ordered Rb0.75Li0.25Br in C2/m; r2SCAN+rVV10; magnetic moment 0.0 μB per atom
Ca4Rh3 in C2/c; r2SCAN meta-GGA; magnetic moment 0.0 μB per atom
Pd4AuB in C2/m; r2SCAN meta-GGA; magnetic moment 0.0 μB per atom
FeRhPtZn in F-43m; r2SCAN meta-GGA; magnetic moment 1.1 μB per atom
MnInSn in I4mm; HSE06 hybrid DFT; magnetic moment 1.4 μB per atom
YCoTiI7 in C2; r2SCAN+U+rVV10; magnetic moment 0.0 μB per atom
Al2Am2SiO7 in P2_1; r2SCAN meta-GGA; magnetic moment 1.2 μB per atom
Na3YNp2Se6 in C2/m; r2SCAN+rVV10; magnetic moment 0.7 μB per atom